DFT results

## Ge1 Si5 [Imm2, no. 44]
PBE results
cell volume V: 255.7 Å³
number of formula units Z: 2

## Ruddlesden–Popper Sr3V2O7 [I4/mmm]
PBEsol results
remark: doubtful
unit cell volume (Z = 2): 289.9 Å³
volume per atom: 12.08 Å³

## Ni7Zn3 [C2/m]
r2SCAN results
remark: doubtful
unit cell volume (20 atoms): 222.4 Å³

## Pd1 Si2 Ti1 [Pmc2₁, no. 26]
PBEsol results
unit cell volume: 115.8 Å³
number of atoms in the cell: 8

## ordered VMn₂Ge₀.₅Si₀.₅ [P4/mmm, no. 123]
PET-OMat-S (machine-learned potential) results
unit cell volume (8 atoms): 94.45 Å³

## Ca1 P1 Rh1 [P2₁3, no. 198]
SevenNet-0 (machine-learned potential) results
volume of the conventional unit cell: 240.0 Å³
number of formula units Z: 4
volume per atom: 20.00 Å³

## ordered GaP₀.₅As₀.₅ [P3m1, no. 156]
LDA results
cell volume: 84.60 Å³
number of atoms in the cell: 4
volume per atom: 21.15 Å³

## Hf3TiIn [Imm2]
PET-OMAD-S (machine-learned potential) results
unit cell volume: 205.3 Å³
number of atoms in the cell: 10

## FeCo2Ni2 [R3m]
MACE-MPA-0 (machine-learned potential) results
volume of the conventional unit cell (hexagonal axes): 167.5 Å³
number of formula units Z: 3

## RhO2 [I41/amd]
PBE results
unit cell volume: 148.0 Å³
number of atoms in the cell: 12
volume per atom: 12.34 Å³

## O7 Ta2 Ti1 [Imma, no. 74]
r2SCAN+rVV10 results
unit cell volume: 1053 Å³
number of atoms in the cell: 80

## Cd4 Hg2 S3 Se1 Te2 [Cm, no. 8]
vdW-DF3-opt1 results
unit cell volume: 694.2 Å³
number of formula units Z: 2